At the r2SCAN with HSE06 band edges level, the Ge self-interstitial (Ge_i) in SrCa3Ge2 (space group Pmc21) (remark: further charges may be stable) shows a transition level ε(+2/+1) measured from the VBM of 0.08 eV, a transition level ε(+2/+1) measured down from the CBM of 0.74 eV, a transition level ε(+1/0) measured from the VBM of 0.42 eV, a donor ionization energy (+1/0) of 0.40 eV, a transition level ε(0/−2) measured from the VBM of 0.81 eV and a transition level ε(0/−2) measured down from the CBM of 0.01 eV.

At the DD-RSH-CAM level, interstitial Y in Y3O4Br (space group Cmcm) shows a transition level ε(+3/+2) measured from the VBM of 5.44 eV, a transition level ε(+3/+2) measured down from the CBM of 1.75 eV, a transition level ε(+2/+1) measured from the VBM of 5.68 eV, a transition level ε(+2/+1) measured down from the CBM of 1.51 eV, a transition level ε(+1/0) measured from the VBM of 6.76 eV and a donor ionization energy (+1/0) of 0.43 eV.

At the HSE level, the Ga self-interstitial (Ga_i) in GaN shows a transition level ε(+3/+2) measured from the VBM of 1.97 eV, a transition level ε(+3/+2) measured down from the CBM of 1.23 eV, a transition level ε(+2/+1) measured from the VBM of 2.02 eV and a transition level ε(+2/+1) measured down from the CBM of 1.17 eV.

At the HSE level, a F atom occupying a Te lattice site (FTe) in ScSbTe3 (space group Pnma) (4c site (0.49, 0.25, 0.62)) shows a transition level ε(+1/−1) measured from the VBM of 0.86 eV and a transition level ε(+1/−1) measured down from the CBM of 0.30 eV.

According to DD-RSH-CAM, a Mn atom occupying a Zn lattice site (MnZn) in NaZnPO4 (space group P21/c) has a transition level ε(+1/0) measured from the VBM of 2.45 eV and a donor ionization energy (+1/0) of 6.56 eV.

According to DD-RSH-CAM, Mg on Y's site in Y6SeO12 (space group R-3) has a transition level ε(+1/−1) measured from the VBM of 2.21 eV and a transition level ε(+1/−1) measured down from the CBM of 3.22 eV.

At the r2SCAN with HSE06 band edges level, S on Se's site in Mg5SeS4 (space group I4/mmm) (remark: Its formation energy is below zero at every Fermi level, so either the crystal takes up this defect in bulk, or a competing phase that would limit it isn't listed) shows a transition level ε(+1/0) measured from the VBM of 0.09 eV and a donor ionization energy (+1/0) of 3.43 eV.

According to HSE, a Nb atom occupying a Zr lattice site (NbZr) in SrZr4(AsO4)6 (space group R-3) (6c site (0, 0, 0.36)) has a transition level ε(+1/−1) measured from the VBM of 4.05 eV, a transition level ε(+1/−1) measured down from the CBM of 2.35 eV, a transition level ε(−1/−3) measured from the VBM of 4.91 eV and a transition level ε(−1/−3) measured down from the CBM of 1.50 eV.

At the HSE level, a La atom occupying a Hf lattice site neighboring a Mg atom occupying a Hf lattice site (LaHf–MgHf) in m-HfO2 (remark: the host may rearrange around La_Hf–Mg_Hf(-1)) shows a transition level ε(−1/−3) measured from the VBM of 1.88 eV and a transition level ε(−1/−3) measured down from the CBM of 3.81 eV.

At the r2SCAN with HSE06 band edges level, an Al atom occupying a Ti lattice site (AlTi) in Rb2Cu2TiS4 (space group P42/mcm) (remark: further charges may be stable) shows an acceptor ionization energy (0/−1) of 0.90 eV and a transition level ε(0/−1) measured down from the CBM of 1.73 eV.

At the r2SCAN+rVV10 with HSE06 band edges level, the Cd self-interstitial (Cd_i) in MgCdTe2 (space group Cm) (remark: further charges may be stable) shows a transition level ε(+2/+1) measured from the VBM of 1.61 eV, a transition level ε(+2/+1) measured down from the CBM of 0.78 eV, a transition level ε(+1/0) measured from the VBM of 1.79 eV and a donor ionization energy (+1/0) of 0.60 eV.

At the r2SCAN with HSE06 band edges level, Mg on Al's site in AgAlGe2O6 (space group C2/c) (remark: further charges may be stable) shows an acceptor ionization energy (0/−1) of 1.51 eV and a transition level ε(0/−1) measured down from the CBM of 1.73 eV.

At the HSE level, H in an interstitial position (H_i) in Hg2BeTe3 (space group Cmc21) shows a transition level ε(+1/−1) measured from the VBM of 0.79 eV and a transition level ε(+1/−1) measured down from the CBM of 0.43 eV.

According to HSE, the Mg self-interstitial (Mg_i) in MgSeO4 (space group Cmcm) (remark: further charges may be stable) has a transition level ε(+2/+1) measured from the VBM of 3.39 eV, a transition level ε(+2/+1) measured down from the CBM of 1.95 eV, a transition level ε(+1/0) measured from the VBM of 3.43 eV and a donor ionization energy (+1/0) of 1.91 eV.

At the r2SCAN with HSE06 band edges level, the O vacancy (VO) in Hf2ON2 (space group I4/mmm) (remark: further charges may be stable) shows a transition level ε(+1/0) measured from the VBM of 1.60 eV and a donor ionization energy (+1/0) of 1.43 eV.

According to r2SCAN with HSE06 band edges, S on Se's site in GaPSeS3 (space group P1) has a transition level ε(+1/0) measured from the VBM of 0.04 eV and a donor ionization energy (+1/0) of 3.09 eV.

According to HSE, a La antisite on the Sr site (LaSr) in SrLaInO4 (space group Pca21) has a transition level ε(+1/−1) measured from the VBM of 4.15 eV and a transition level ε(+1/−1) measured down from the CBM of 0.15 eV.

According to r2SCAN+rVV10 with HSE06 band edges, the Se vacancy (VSe) in Cd5SeS4 (space group R3m) (remark: further charges may be stable) has a transition level ε(+2/0) measured from the VBM of 0.61 eV and a transition level ε(+2/0) measured down from the CBM of 1.10 eV.

According to r2SCAN+rVV10 with HSE06 band edges, the In vacancy (VIn) in CuPt-ordered In2AsP (3a site at (0, 0, 0)) (remark: further charges may be stable) has a transition level ε(+1/−3) measured from the VBM of 0.74 eV and a transition level ε(+1/−3) measured down from the CBM of 0.08 eV.

At the HSE level, the S vacancy (VS) in LaAg3P2S8 (space group C2/c) (Wyckoff site 8f, x = 0.13, y = 0.05, z = 0.02) shows a transition level ε(+2/+1) measured from the VBM of 0.30 eV, a transition level ε(+2/+1) measured down from the CBM of 2.74 eV, a transition level ε(+1/0) measured from the VBM of 0.38 eV and a donor ionization energy (+1/0) of 2.66 eV.

At the r²SCAN level, an Al atom occupying a Mg lattice site neighboring a Sc atom occupying a Mg lattice site (AlMg–ScMg) in MgO (remark: at or just beyond a band edge in HSE06) shows a transition level ε(+1/0) measured from the VBM of 6.01 eV.

At the r2SCAN with HSE06 band edges level, Cu in an interstitial position (Cu_i) in anatase TiO2 (space group I41/amd) (remark: further charges may be stable) shows a transition level ε(+3/+2) measured from the VBM of 1.50 eV, a transition level ε(+3/+2) measured down from the CBM of 2.14 eV, a transition level ε(+2/+1) measured from the VBM of 2.73 eV and a transition level ε(+2/+1) measured down from the CBM of 0.91 eV.

According to r²SCAN, a vacancy of O next to a vacancy of Zn in wurtzite ZnO (space group P63mc) has a transition level ε(+1/0) measured from the VBM of -0.02 eV.

At the r2SCAN+rVV10 with HSE06 band edges level, interstitial K in 2H-MoS2 (space group P63/mmc) shows a transition level ε(+1/0) measured from the VBM of 1.38 eV and a donor ionization energy (+1/0) of 0.09 eV.